Computed values

Within r²SCAN, Ca₃P₄Zn₂ (C2/m, No. 12) (temperature: 600 K) is found to have a 100 × F_cubic/F_harmonic at classical thermal displacements of 30, a four-phonon percentage of the total scattering rate of heat-carrying phonons of 11 and a coherences' conductivity κC as a percentage of total lattice thermal conductivity of 14. scandium vanadate (ScVO₄) (Cmcm, No. 63) (temperature: 600 K) was studied in r²SCAN, where its 100 × F_cubic/F_harmonic at classical thermal displacements equals 20, its four-phonon percentage of the total scattering rate of heat-carrying phonons equals 14 and its coherences' conductivity κC as a percentage of total lattice thermal conductivity equals 10. Cd2Sb2O7 (Fd-3m) (at 600 K) was studied in r²SCAN, where its 100 × F_cubic/F_harmonic at classical thermal displacements equals 19, its four-phonon percentage of the total scattering rate of heat-carrying phonons equals 20 and its coherences' conductivity κC as a percentage of total lattice thermal conductivity equals 21. AuIrS₂ (P6₃/mmc, No. 194) (temperature: 600 K) was studied in r²SCAN, where its 100 × F_cubic/F_harmonic at classical thermal displacements equals 18, its four-phonon percentage of the total scattering rate of heat-carrying phonons equals 19 and its coherences' conductivity κC as a percentage of total lattice thermal conductivity equals 0.00.